DFT results

Compound  Space group  Method  Result
CsGaSe2  I-42d, No. 122  DFT (r2SCAN)  unit cell volume (16 atoms) 519.7 Å³
POBr3 (phosphoryl bromide)  Pnma, No. 62  r2SCAN+rVV10  unit cell volume (Z = 4) 545.0 Å³; volume per atom 27.25 Å³
GeSi3  P2/m  HISS  conventional cell volume 163.7 Å³; number of atoms in the cell 8; volume per atom 20.47 Å³
Sn2CGe  P-4m2, No. 115  DFT (PBEsol)  unit cell volume 86.59 Å³; number of atoms in the cell 4
Zr12Co2AlInSb2  P-6, No. 174  DFT (PBEsol)  conventional cell volume 366.1 Å³; number of formula units Z 1
Li3ClIBr  Cc, No. 9  DFT (r2SCAN)  unit cell volume 618.8 Å³; number of atoms in the cell 24; volume per atom 25.78 Å³
Mg2HgZn3O6  P3m1, No. 156  MACE-MPA-0 (machine-learned potential)  unit cell volume (12 atoms) 157.9 Å³
MgCaO2  R-3m  r2SCAN+D3(BJ)  volume of the unit cell (hexagonal axes) 135.9 Å³; number of formula units Z 3
Sn2CSi5  Cm  DFT (PBE)  unit cell volume 337.8 Å³; number of formula units Z 2
Mn5Ag3Al5  R3m  DFT (PBE)  conventional cell volume (hexagonal axes, Z = 6) 1184 Å³
Ti2Ir2GaAl  P-6m2, No. 187  DFT (r2SCAN)  unit cell volume 88.68 Å³; number of formula units Z 1; volume per atom 14.78 Å³
LaSc2In2N5  Imm2, No. 44  DFT (PBEsol)  cell volume 261.9 Å³; number of atoms in the cell 20
SrMg8Cd7O16  P-1, No. 2  r2SCANh  unit cell volume 361.6 Å³; number of formula units Z 1
TiMoS2Te2  P3m1, No. 156  r2SCAN+rVV10  volume of the conventional unit cell 134.5 Å³; number of formula units Z 1
Ti2Zr3WC3  P3m1  PET-OMAD-S (machine-learned potential)  unit cell volume 131.6 Å³; number of formula units Z 1
Zr8CuRuRh2  I4/mmm, No. 139  r2SCAN+SOC  cell volume (Z = 2) 461.5 Å³